| Crystal | Symmetry | System | Theory | Result |
|---|---|---|---|---|
| NiRh2Y3 | No. 164 | spin-orbit: if heavy | r²SCAN | electrical resistivity due to phonon scattering at 300 K in the direction of highest conductivity (r²SCAN plus any spin-orbit coupling correction) 8.07 uOhm cm; resistivity anisotropy ρ_max/ρ_min (r2SCAN, with any spin-orbit correction) 1.03; phonon-limited resistivity at 77 K from the Ziman formula (r2SCAN, including any spin-orbit correction) 1.59 uOhm cm; phonon-limited TCR at 300 K (r2SCAN, including any SOC correction) 0.348 % per K; r2SCAN Drude scattering time τ of electrons at 300 K, including any SOC correction 21.7 fs; ħω_p (r2SCAN, incl. any SOC correction) 5.27 eV |
| AlRh4Sc3 | No. 123 | spin-orbit: if heavy | r²SCAN | electrical resistivity due to phonon scattering at 300 K in the direction of highest conductivity (r²SCAN plus any spin-orbit coupling correction) 7.82 uOhm cm; resistivity anisotropy ρ_max/ρ_min (r2SCAN, with any spin-orbit correction) 1.29; phonon-limited resistivity at 77 K from the Ziman formula (r2SCAN, including any spin-orbit correction) 1.24 uOhm cm; temperature coefficient of resistivity (TCR) due to electron-phonon scattering at 300 K 0.375 % per K; r2SCAN Drude scattering time τ of electrons at 300 K, including any SOC correction 47.5 fs; ħω_p (r2SCAN, incl. any SOC correction) 3.35 eV |
| LiTi6C5O2 | R-3m | spin-orbit: if heavy | r²SCAN | electrical resistivity due to phonon scattering at 300 K in the direction of highest conductivity (r²SCAN plus any spin-orbit coupling correction) 21.86 uOhm cm; resistivity anisotropy ρ_max/ρ_min (r2SCAN, with any spin-orbit correction) 51.13; phonon-limited resistivity at 77 K from the Ziman formula (r2SCAN, including any spin-orbit correction) 1.37 uOhm cm; temperature coefficient of resistivity (TCR) due to electron-phonon scattering at 300 K 0.535 % per K; r2SCAN Drude scattering time τ of electrons at 300 K, including any SOC correction 17.1 fs; ħω_p (r2SCAN, incl. any SOC correction) 2.97 eV |
| CuAl3Se | P-3m1 | spin-orbit: if heavy | r²SCAN | electrical resistivity due to phonon scattering at 300 K in the direction of highest conductivity (r²SCAN plus any spin-orbit coupling correction) 19.03 uOhm cm; resistivity anisotropy ρ_max/ρ_min (r2SCAN, with any spin-orbit correction) 25.35; phonon-limited electrical resistivity at 77 K from the Ziman formula 3.97 uOhm cm; phonon-limited TCR at 300 K (r2SCAN, including any SOC correction) 0.375 % per K; r2SCAN Drude scattering time τ of electrons at 300 K, including any SOC correction 10.3 fs; ħω_p (r2SCAN, incl. any SOC correction) 4.12 eV |
| AlCoFeSi | No. 216 | spin-orbit: if heavy | r²SCAN | electrical resistivity due to phonon scattering at 300 K in the direction of highest conductivity (r²SCAN plus any spin-orbit coupling correction) 6.30 uOhm cm; resistivity anisotropy ρ_max/ρ_min (r2SCAN, with any spin-orbit correction) 1.00; phonon-limited resistivity at 77 K from the Ziman formula (r2SCAN, including any spin-orbit correction) 0.39 uOhm cm; phonon-limited TCR at 300 K (r2SCAN, including any SOC correction) 0.444 % per K; r2SCAN Drude scattering time τ of electrons at 300 K, including any SOC correction 89.8 fs; ħω_p (r2SCAN, incl. any SOC correction) 2.94 eV |